Formula  Symmetry  Case  Functional  Isotropic surface stress f (tensile positive) [N/m]
SrRuO3  C2221  (010) surface, ending in half a plane of Sr2O2 over 2 O  DFT (r2SCAN)  0.0
AgBaCuSb2  P4/nmm  (001) surface plane, top layer a half layer of Ag, then Sb  r2SCAN+rVV10  0.1
FNiSb  Pmmn  (021) surface plane, top layer NiSb, then 2 F  DFT (r2SCAN)  -2.0
NbRh  P2/m  (10-1) surface plane, top layer a half layer of Nb, then Rh  DFT (r2SCAN)  1.5
Cl2La3Si3  C2/m  (51-2) surface plane, top layer SiCl, then La2Si2Cl  r2SCAN+rVV10  0.7
CuHfRhSn  F-43m  (110) surface plane, top layer CuHfRhSn, then CuHfRhSn  DFT (r2SCAN)  2.9
Sc3Te  Cmcm  (021) surface plane, top layer Sc, then ScTe  DFT (r2SCAN)  1.1
Sr3Tl5  Cmcm  (110) surface plane, top layer a half layer of Tl, then Tl  DFT (r2SCAN)  0.4
In3O2Sr7  Cmmm  (110) surface plane, top layer a half layer of Sr, then SrO, Sr and In  DFT (r2SCAN)  0.8
rock-salt BaO  Fm-3m  (100) surface plane, top layer BaO, then BaO  DFT (r2SCAN)  1.4
In2OY4  I4/mmm  (103) surface plane, top layer a half layer of Y, then In  DFT (r2SCAN)  0.0
Ni3Ga  Pm-3m  (110) surface, ending in half a plane of Ni over NiGa  DFT (r2SCAN)  1.9